Formula	Space group	System	Method	Remark	Result
NASICON-type TlTi2(PO4)3	-	300 K	r2SCAN	-	κ_lat (c axis) 2.3 W m⁻¹ K⁻¹
TiWZn4	P4/mmm	-	MACE-MPA-0 (machine-learned potential)	doubtful: it relaxed to a cell whose proportions differ from the given one's by over 8%	lowest zone-center optical phonon frequency (negative if imaginary) 74.67 cm^-1
MgInF6	Fm-3m	-	r2SCAN	-	ħω_p 1.34 eV; root mean square (RMS) electron velocity on the Fermi surface 1.19 ×10⁵ m/s; ρλ 33.6 ×10⁻¹⁶ Ω m²; spin polarisation of the current -100 %
LaCu2Si2(103) slab	I4/mmm	terminated by Cu over Si	r2SCAN	-	work function φ 3.8 eV
BaZnPF	P4/nmm	300 K	r2SCAN	-	force from third-order IFCs as % of that from second-order IFCs at classical thermal displacements 22; four-phonon scattering as a percentage of all scattering of heat-carrying phonons 7; off-diagonal contribution to lattice thermal conductivity in percent 3
CaSc2Te4	C2/m	-	r2SCAN	-	K_0 33 GPa
BaNb5O13	Pbcm	-	r2SCAN	-	mean Bader charge on barium atoms 1.70 e; mean Bader charge on niobium atoms 2.82 e; mean Bader charge on oxygen atoms -1.21 e
LiAg3Br4	I-42m	-	r2SCAN+SOC	-	depth of the split-off band below the valence-band maximum 0.14 eV; VB spin splitting 0.00 meV; α (VB spin splitting) 0.08 eV Å; CB spin splitting 0.00 meV
Rh6Ga2B	Fm-3m	-	r2SCAN	-	real relative permittivity (n² − k²) at 633 nm -0.55; imaginary dielectric function ε_2(633 nm) 35
La3AgSiSe7	P63	-	HSE06	-	calculated minimum direct band gap 2.54 eV; calculated E_g (with SOC) 2.23 eV; calculated E_g^dir (with SOC) 2.46 eV
Ni2Cu7Zn3	I4/mmm	-	r2SCAN	-	elastic shear modulus 55.6 GPa; Young's modulus E 149 GPa; Poisson's ratio 0.34; density 9.00 g/cm3; B 159 GPa; universal anisotropy index A^U 2.0
Rb2CuCl3	Pnma	-	r2SCAN+rVV10 and r2SCAN	-	α_e 2.66; polaron binding energy for electrons 61 meV; polaron mass for electrons 0.72 m_e; hole Fröhlich coupling constant 14.5; mean longitudinal optical phonon energy 22 meV
ordered Sn0.5Ge0.5Te2	P-42c	-	HISS	doubtful: it relaxed to a cell whose proportions differ from the given one's by over 8%	directional harmonic mean hole mass ⟨1/m_h*⟩⁻¹ 0.315 m_e
Lu6Ge4O17	P2/c	-	r2SCAN with the gap of HSE06, with independent particles	-	film k at 633 nm 0.00; 633 nm refractive index (RI) of the film 1.83
PdSe6Br2	P-1	-	r2SCAN+rVV10	-	C24 -5.9 GPa; C25 -3.1 GPa; C26 3.6 GPa; C34 -14.1 GPa; C35 -7.8 GPa; C36 -0.1 GPa
MnAuZn2	I-4m2	-	r2SCAN	-	magnetic moment on the manganese atom 3.99 μB; magnetic moment on the gold atom 0.06 μB